Calculated properties

r2SCAN+rVV10 predicts that O7 Pa1 Rb12 (space group R-3, #148) has an E_above_hull of 33 meV/atom, a cohesive energy E_c of 3.39 eV atom⁻¹, a D_calc of 3.10 g/cm3 and a heat of formation with spin-orbit effects included of -1.560 eV atom⁻¹.